{"formula": "TiPd₂Ag₄", "sg": "C2/m", "xc": "BEEF-vdW", "cell volume [Å³]": 242.0, "number of atoms in the cell": 14}
{"formula": "ZnW₆O₁₂", "sg": "R3̄", "xc": "r²SCANh", "unit cell volume (hexagonal axes, 57 atoms) [Å³]": 678.3}